First-principles data

Calculations on PbCdTeO6 (P42nm) with r2SCAN+rVV10 yield a total spin moment of 0.00 μB/formula unit.

Calculations on LaScPtFeZn4 (Amm2) with PBEsol (remark: another spin order may be lower) yield a total spin moment of 1.65 μB/formula unit.

With v2-sregTM, we obtain for RuAlO3 (R-3, rhombohedral) (remark: another spin order may be lower) a total spin moment of 1.0 μB/formula unit.

Calculations on CaRuO4 (P-1, triclinic) with r2SCAN yield a total spin moment of 0.00 μB/formula unit.

With HISS, we obtain for NaCl-type PuBi (remark: not the ground state) a total spin moment of 5.15 μB/formula unit.

Calculations on Fe3C (P6322, hexagonal) with r2SCAN yield a total spin moment of 6.98 μB/formula unit.

With r2SCAN, we obtain for Eu3InO (Pm-3m, cubic) (remark: the magnetic order is undecided) a total spin moment of 21.27 μB/formula unit.

Calculations on RuTiO4 (Cmmm) with WC (remark: other calculations of this phase find no net moment) yield a total spin moment of 1.06 μB/formula unit.